DFT results

compound & space group & case & theory & remark & result \\
\hline
Cs3NaS2 & P21/m & temperature: 300 & Boltzmann equation in r2SCAN+rVV10 & - & orientation-averaged phonon thermal conductivity at 300 K from r²SCAN Boltzmann transport calculations 0.74 W/m-K; worst-direction phonon thermal conductivity kph at 300 K (Boltzmann transport, r2SCAN) 0.56 W/m-K; κL anisotropy (max/min) at 300 K from the r²SCAN phonon BTE 1.59; r2SCAN Boltzmann-equation mean phonon linewidth relative to frequency at 300 K 4.74 %; relative coherence contribution to the lattice thermal conductivity at 300 K (BTE, r2SCAN) 19.31 % \\
amorphous Si40N35H25 at 2.355 g/cm³ & - & - & r2SCAN+rVV10 & a learned potential made the glass & pressure (p) -1.3 GPa \\
MgHgZn3S3Te2 & Cm, no. 8 & - & GGA-PBEsol & - & transverse sound velocity vt of the polycrystalline aggregate 2.008 km s⁻¹; Debye temperature from elastic constants 231.7 K \\
Pd7Au & Fm-3m, no. 225 & - & r²SCAN & - & n(Pd 4d) per atom summed over filled states 9.3; normalized first moment of the occupied Pd 4d projected density of states about EF -2.44 eV; n(Au 5d) per atom summed over filled states 9.7; normalized first moment of the occupied Au 5d projected density of states about EF -4.11 eV \\
NaTlCd2O4 & I4/mmm, no. 139 & - & r²SCAN & - & me* (DOS) 0.20 m0; effective conduction band density of states (300 K) 2.2e+18 cm⁻³; ΔE to next CB 3.15 eV; hole effective mass mh* 0.90 m0; hole density-of-states effective mass 1.6 m0; Nv at 300 K 5.3e+19 cm⁻³ \\
ordered GaSb0.125As0.875 & F-43m, no. 216 & Sb on the Ga site (SbGa), Wyckoff position 16e at (0.62, 0.62, 0.62) & r2SCAN with HSE06 band edges & further charges may be stable & no-phonon line energy for electron trapping by the defect in charge state +2 0.58 eV; reorganisation energy λ for electron capture by a centre of charge +2 0.18 eV; avg. phonon energy (e⁻ capture at q = +2) 21 meV; lower-bound Huang-Rhys factor for capture of an electron by the defect with charge +2 8.5; classical energy barrier to non-radiative electron capture by the defect in charge state +2 0.23 eV; peak photon energy emitted if electron capture by the +2 charge state is radiative 0.40 eV \\
Cu2HgSiSe3S & Cm, no. 8 & - & HSE & - & computed Eg^dir 1.08 eV \\
Ca4MgNi3Si8O24 & C2, no. 5 & - & r2SCAN+U & - & elastic modulus c11 221 GPa; elastic modulus c12 85.3 GPa; elastic modulus c13 68.5 GPa; elastic modulus c22 187 GPa; elastic modulus c23 69.9 GPa; elastic modulus c33 284 GPa \\
ThN(100) on top of hexagonal YSi2(10-10) & - & - & r2SCAN+rVV10 & - & ideal work of separation (W_sep) 2.08 J/m²; closest atomic contact across the interface 1.83 Å; contact potential -2.15 eV \\
MgHfPd6 & P4/mmm, no. 123 & - & r²SCAN & - & mean Bader atomic volume of magnesium 5.5 Å3; mean Bader atomic volume of hafnium 12.2 Å3; mean Bader atomic volume of palladium 17.7 Å3 \\
C16H14N4NiO6S4 & P-1, no. 2 & - & r2SCAN+rVV10 & - & me* (DOS) 4.4 m0; effective conduction band density of states (300 K) 2.3e+20 cm⁻³; ΔE to next CB 0.02 eV; hole effective mass mh* 19 m0; hole density-of-states effective mass 11 m0; Nv at 300 K 9.4e+20 cm⁻³ \\
Sc3PtSi3 & Pnma, no. 62 & (100) surface plane, top layer Sc, then PtSi & r²SCAN & - & outward relaxation of surface Sc atoms relative to the slab center 0.03 Å \\